Simulation summary

r²SCAN predicts that Ti2B2O7 (C2/c) has a unit cell volume of 385.9 Å³, a number of atoms in the cell of 44 and a volume per atom of 8.770 Å³.
r²SCAN+U gives rhombohedral Rh3MnNa3O8 (R-3m) a unit cell volume (hexagonal axes) of 506.2 Å³, a number of atoms in the cell of 45 and a volume per atom of 11.25 Å³.